ZrGeO4 (P21/c) by DFT (PBEsol) => cell volume V 122.3 Å³, number of atoms in the cell 12